CuPdGaO4 (Imma) was studied in r2SCAN+U, where its cell volume equals 303.5 Å³ and its number of atoms in the cell equals 28.
lanthanum sesquisulfide (P21/m, no. 11) was studied in r2SCAN+rVV10, where its cell volume equals 541.6 Å³ and its number of atoms in the cell equals 20.
Zr3Pt4Sb4 (I-42m) was studied in r2SCAN, where its cell volume equals 510.8 Å³, its number of formula units Z equals 2 and its volume per atom equals 23.22 Å³.
Within PBE, zinc-blende scandium mononitride (F-43m, no. 216) is found to have a cell volume of 116.6 Å³ and a number of atoms in the cell of 8.
Bi16FeGe16Te47 (P1, no. 1) was studied in r2SCAN+rVV10, where its cell volume (Z = 1) equals 2690 Å³ and its volume per atom equals 33.62 Å³.
Ba2SrMgO (P4/mmm, no. 123) was studied in vdW-DF, where its cell volume equals 170.8 Å³ and its number of formula units Z equals 1.
Within r2SCAN, Ca6N3I2Br (P-3m1, no. 164) is found to have a cell volume (12 atoms) of 263.5 Å³ and a volume per atom of 21.96 Å³.
Within MACE-MPA-0 (machine-learned potential), Sn2ZnO3 (Immm) is found to have a cell volume of 198.2 Å³, a number of atoms in the cell of 12 and a volume per atom of 16.52 Å³.
BaCu2GeTe4 (P3121, no. 152) was studied in r2SCAN+rVV10, where its cell volume equals 724.8 Å³ and its number of formula units Z equals 3.
Within HSE06, In5PAs4 (R3m, no. 160) is found to have a cell volume (hexagonal axes) of 837.3 Å³ and a number of formula units Z of 3.
WSSe (R3m, no. 160) was studied in MACE-MPA-0+D3(BJ) (machine-learned potential), where its cell volume (hexagonal axes, Z = 3) equals 174.4 Å³ and its volume per atom equals 19.38 Å³.
tantalum phosphide (Fm-3m, no. 225) was studied in PET-OMat-S (machine-learned potential), where its cell volume (Z = 4) equals 129.4 Å³.
UNi2Ge2 (I4/mmm) was studied in r2SCAN+rVV10, where its cell volume (Z = 2) equals 159.3 Å³ and its volume per atom equals 15.93 Å³.
BaCa2Zn (P4/mmm, no. 123) was studied in LDA, where its cell volume (Z = 1) equals 125.0 Å³.
Within RPBE, orthorhombic nickel germanide is found to have a cell volume (Z = 4) of 112.9 Å³ and a volume per atom of 14.11 Å³.
Within r2SCAN, Al2B4N5Sb (R3, no. 146) is found to have a cell volume (hexagonal axes, 36 atoms) of 353.2 Å³.
TlTaO3 (Pm-3m, no. 221) was studied in r2SCAN+rVV10, where its cell volume (5 atoms) equals 65.60 Å³.
Within r2SCAN, Ag2PbSiO4 (I-4, no. 82) is found to have a cell volume of 230.7 Å³ and a number of atoms in the cell of 16.
MnNiP (P-62m) was studied in MACE-MPA-0 (machine-learned potential), where its cell volume equals 102.1 Å³ and its number of formula units Z equals 3.
MgAlSbTe (Pmn21, no. 31) was studied in r2SCAN+rVV10, where its cell volume (Z = 2) equals 249.7 Å³ and its volume per atom equals 31.21 Å³.
Sn2HgBi2 (P4/mbm, no. 127) was studied in MACE-MPA-0 (machine-learned potential) (remark: doubtful: it relaxed to a cell whose proportions differ from the given one's by over 8%), where its cell volume equals 314.4 Å³, its number of atoms in the cell equals 10 and its volume per atom equals 31.44 Å³.
corundum-type titanium sesquioxide was studied in HSE06, where its cell volume (hexagonal axes) equals 309.3 Å³ and its number of atoms in the cell equals 30.
Li2BaTe2 (I4/mmm) was studied in PBEsol+D3, where its cell volume (10 atoms) equals 271.2 Å³.
Within r2SCAN, TaMoFe4 (P-3m1, no. 164) is found to have a cell volume of 159.0 Å³, a number of formula units Z of 2 and a volume per atom of 13.25 Å³.
MnPd2 (Pnma) was studied in r2SCAN, where its cell volume (12 atoms) equals 178.7 Å³.
Within PET-OMAD-S (machine-learned potential), Ti4C3O (Cmmm, no. 65) is found to have a cell volume of 156.3 Å³, a number of atoms in the cell of 16 and a volume per atom of 9.771 Å³.
Within r2SCAN, RbCuCd3S4 (R3m, no. 160) is found to have a cell volume (hexagonal axes) of 658.8 Å³ and a number of atoms in the cell of 27.
AgTlGe2O6 (R-3, no. 148) was studied in PBEsol, where its cell volume (hexagonal axes, Z = 3) equals 421.9 Å³ and its volume per atom equals 14.06 Å³.
Sc2CuGa3 (P3m1) was studied in HSE06, where its cell volume (6 atoms) equals 104.4 Å³.
Within PBEsol, TiPtZn (Cmcm, no. 63) is found to have a cell volume (Z = 4) of 181.0 Å³.
Within LDA, WMoSe4 (P-6m2, no. 187) is found to have a cell volume of 116.3 Å³ and a number of formula units Z of 1.
Within rVV10, Ba2GdInTe5 (Cmc21, no. 36) is found to have a cell volume (Z = 4) of 1351 Å³ and a volume per atom of 37.53 Å³.